Simulation summary

Compound & Space group & Case & Theory & Result & observed \\
\hline
Sr2Zn2Sn3 & Cmcm & - & r2SCAN & convex hull distance ΔE_hull 66 meV per atom; atomisation energy per atom 2.80 eV/atom; DOS at the Fermi level 0.27 per eV per atom; γ_band 4.55 mJ/(mol K²); density 5.83 g/cc; ΔHf (incl. SOC) -0.474 eV/atom & - \\
ZrVB4 & Pbam, orthorhombic & - & r2SCAN & convex hull distance ΔE_hull 82 meV per atom; atomisation energy per atom 6.69 eV/atom; DOS at the Fermi level 0.21 per eV per atom; γ_band 2.94 mJ/(mol K²); density 5.53 g/cc & - \\
Ni5Cu & Cmmm & - & r2SCAN & convex hull distance ΔE_hull 40 meV per atom; atomisation energy per atom 4.49 eV/atom; DOS at the Fermi level 1.18 per eV per atom; γ_band 16.74 mJ/(mol K²); density 9.28 g/cc & - \\
Au3Ni4 & C2/m, monoclinic & - & PBEsol+DMFT & electronic heat capacity coefficient 87.01 mJ/(mol K²) & - \\
InPSeS3 & P1, triclinic & - & r2SCAN+rVV10 & constant-volume heat capacity at 50 K 43.2 J/(mol K); constant-volume heat capacity at 100 K 78.0 J/(mol K); constant-volume heat capacity at 200 K 115.2 J/(mol K); constant-volume heat capacity at 298 K 130.2 J/(mol K); constant-volume heat capacity at 600 K 144.0 J/(mol K); constant-volume heat capacity at 1000 K 147.6 J/(mol K) & - \\
CaCu5In & R-3m, rhombohedral & - & r2SCAN & convex hull distance ΔE_hull 15 meV per atom; atomisation energy per atom 3.58 eV/atom; DOS at the Fermi level 0.38 per eV per atom; γ_band 6.23 mJ/(mol K²); density 7.25 g/cc & - \\
SrPdZn2Ge & Imm2, orthorhombic & - & r2SCAN & convex hull distance ΔE_hull 114 meV per atom; atomisation energy per atom 3.05 eV/atom; DOS at the Fermi level 0.40 per eV per atom; γ_band 4.70 mJ/(mol K²); density 6.63 g/cc & - \\
ordered Hf0.5Zr0.5Ir3 & P4/mmm, tetragonal & - & r2SCAN & convex hull distance ΔE_hull 1 meV per atom; atomisation energy per atom 7.67 eV/atom; DOS at the Fermi level 0.65 per eV per atom; γ_band 6.16 mJ/(mol K²); density 19.19 g/cc; ΔHf (incl. SOC) -0.816 eV/atom & - \\
iron(III) oxide (Fe2O3) & I4_1/amd, tetragonal & element: Fe & harmonic phonons (r2SCAN+U, with PBEsol+U's Born charges) & ratio of upper to lower edge of the lowest phonon band gap (r2SCAN+U, 1 if no gap) 1.08; zero-point energy (r2SCAN+U) 68.1 meV per atom; lattice vibrational entropy at 298 K from r²SCAN+U harmonic phonons 89.0 J/(mol K); harmonic isochoric heat capacity at 298 K from r2SCAN with a Hubbard U correction 94.5 J/(mol K); Fe-projected mean phonon frequency from r2SCAN+U 256 cm⁻¹; mean force constant of the iron sublattice at the r²SCAN+U level 279 N/m & Fe2O3 (R-3c): heat capacity 24.91 cal/(mol K) (298 K); Fe2O3 (hematite, R-3c): standard entropy 90 J/(mol K) (298 K) \\
Sm2MnRhO6 & P-1, triclinic & element: O & harmonic phonons in HSE06 (with PBEsol+U's Born charges) & ω_upper/ω_lower of the lowest phonon gap (HSE06, 1 if none) 1; HSE06 zero-point energy 63.3 meV per atom; lattice vibrational entropy at 298 K from HSE06 harmonic phonons 199 J/(mol K); HSE06 harmonic constant-volume heat capacity CV at 298 K 195 J/(mol K); average vibrational frequency of oxygen atoms with the HSE06 hybrid functional 432 cm⁻¹; ⟨F⟩_O (HSE06) 195 N/m & - \\
CaNi6Si4 & P-6m2, hexagonal & element: Ni & r2SCAN, harmonic & edge wavenumber ratio ν_high/ν_low for the first gap in the r2SCAN lattice vibration spectrum (1 in the absence of a gap) 1.04; r2SCAN zero-point vibrational energy 45.6 meV per atom; S_vib(298 K, r2SCAN) 267 J/(mol K); average vibrational frequency of Ni (r2SCAN) 198 cm⁻¹; mean force constant of Ni (r2SCAN) 152 N/m; square root of the one-axis MSD of nickel atoms at 0 K calculated with the r²SCAN functional 0.0405 angstrom & - \\
Ta2TiB6 & P6/mmm & - & PBEsol+DMFT & electronic heat capacity coefficient 5.211 mJ/(mol K²) & - \\
Y2CoPtSi4 & Amm2, orthorhombic & - & r2SCAN & convex hull distance ΔE_hull 36 meV per atom; atomisation energy per atom 5.57 eV/atom; DOS at the Fermi level 0.41 per eV per atom; γ_band 7.76 mJ/(mol K²); density 6.63 g/cc; ΔHf (incl. SOC) -0.897 eV/atom & - \\
TaMnFe & Imma, orthorhombic & - & r2SCAN & atomisation energy per atom 5.37 eV/atom; DOS at the Fermi level 0.51 per eV per atom; γ_band 3.63 mJ/(mol K²); density 11.89 g/cc; ΔHf (incl. SOC) -0.093 eV/atom & - \\
Cs2Bi4Se7 & P2_1/m, monoclinic & - & r2SCAN+rVV10, harmonic, at constant volume & isochoric heat capacity at 298 K from r2SCAN harmonic lattice dynamics 317 J/(mol K) & - \\
Sc3Cu3Ga8 & Immm, orthorhombic & - & r2SCAN & convex hull distance ΔE_hull 12 meV per atom; atomisation energy per atom 3.77 eV/atom; DOS at the Fermi level 0.37 per eV per atom; γ_band 12.0 mJ/(mol K²); density 6.56 g/cc & - \\
RbGdTe4 & P4/nbm, tetragonal & - & r2SCAN+rVV10 & constant-volume heat capacity at 50 K 88.2 J/(mol K); constant-volume heat capacity at 100 K 127.8 J/(mol K); constant-volume heat capacity at 200 K 143.4 J/(mol K); constant-volume heat capacity at 298 K 147.0 J/(mol K); constant-volume heat capacity at 600 K 148.8 J/(mol K); constant-volume heat capacity at 1000 K 149.4 J/(mol K) & - \\
Rh3CuAl4 & P4/mmm & - & PBEsol+DMFT & electronic heat capacity coefficient 4.224 mJ/(mol K²) & - \\
(001) RhNi3 surface & Pmmn, orthorhombic & 8.8 Å slab & PBEsol+DMFT & electronic heat capacity coefficient 58.16 mJ/(mol K²) & - \\
Ti2CCl2 & R-3m, rhombohedral & - & r2SCAN+rVV10 & convex hull distance ΔE_hull 0.0 meV per atom; atomisation energy per atom 5.70 eV/atom; DOS at the Fermi level 0.31 per eV per atom; γ_band 3.65 mJ/(mol K²); density 3.84 g/cc & - \\
Mg2Co5GaB2 & P4/mbm, tetragonal & - & r2SCAN & convex hull distance ΔE_hull 16 meV per atom; atomisation energy per atom 4.41 eV/atom; DOS at the Fermi level 0.40 per eV per atom; γ_band 9.4 mJ/(mol K²); density 6.85 g/cc & - \\
Ba2Ir2In3Sn & Cm, monoclinic & - & r2SCAN & convex hull distance ΔE_hull 3 meV per atom; atomisation energy per atom 4.13 eV/atom; DOS at the Fermi level 0.45 per eV per atom; γ_band 8.48 mJ/(mol K²); density 8.80 g/cc; ΔHf (incl. SOC) -0.520 eV/atom & - \\
RhNiCu2 & Fm-3m, cubic & keeping the RhNiZn2 lattice & PBEsol+DMFT & electronic heat capacity coefficient 48.04 mJ/(mol K²) & - \\
Cu3GeCl2F6 & C2/m, monoclinic & - & r2SCAN+U & convex hull distance ΔE_hull 67 meV per atom; DOS at the Fermi level 0.20 per eV per atom; γ_band 5.6 mJ/(mol K²); density 4.44 g/cc & - \\
BaCu5Al2 & Immm, orthorhombic & - & r2SCAN & convex hull distance ΔE_hull 219 meV per atom; atomisation energy per atom 3.58 eV/atom; DOS at the Fermi level 0.48 per eV per atom; γ_band 9.04 mJ/(mol K²); density 6.06 g/cc & - \\
A15 vanadium-gallium (V3Ga) & - & - & PBEsol+DMFT & electronic heat capacity coefficient 32.128 mJ/(mol K²) & Sommerfeld coefficient 96.8 mJ/(mol K²) \\
ordered NbW0.5Mo1.5 & Cmm2, orthorhombic & - & PBEsol+DMFT & electronic heat capacity coefficient 4.377 mJ/(mol K²) & - \\
La6CoRhPt2 & R3, rhombohedral & - & r2SCAN & convex hull distance ΔE_hull 101 meV per atom; atomisation energy per atom 5.15 eV/atom; DOS at the Fermi level 0.81 per eV per atom; γ_band 19.0 mJ/(mol K²); density 7.70 g/cc; ΔHf (incl. SOC) -0.618 eV/atom & - \\
AuSc4Se2S & P2/m, monoclinic & - & r2SCAN & convex hull distance ΔE_hull 77 meV per atom; atomisation energy per atom 5.05 eV/atom; DOS at the Fermi level 0.58 per eV per atom; γ_band 11.04 mJ/(mol K²); density 5.83 g/cc; ΔHf (incl. SOC) -1.624 eV/atom & - \\
TiNiAu & I4mm, tetragonal & - & r2SCAN & convex hull distance ΔE_hull 10 meV per atom; atomisation energy per atom 4.72 eV/atom; DOS at the Fermi level 0.41 per eV per atom; γ_band 2.88 mJ/(mol K²); density 11.62 g/cc; ΔHf (incl. SOC) -0.492 eV/atom & - \\
Hf2AlN MAX phase & P6_3/mmc, hexagonal & - & r2SCAN & constant-volume heat capacity at 50 K 19.2 J/(mol K); constant-volume heat capacity at 100 K 47.6 J/(mol K); constant-volume heat capacity at 200 K 74.0 J/(mol K); constant-volume heat capacity at 298 K 85.2 J/(mol K); constant-volume heat capacity at 600 K 95.6 J/(mol K); constant-volume heat capacity at 1000 K 98.0 J/(mol K) & - \\
Zr2S & Pnnm, orthorhombic & - & r2SCAN & convex hull distance ΔE_hull 0.0 meV per atom; atomisation energy per atom 6.03 eV/atom; DOS at the Fermi level 0.55 per eV per atom; γ_band 3.90 mJ/(mol K²); density 6.36 g/cc & - \\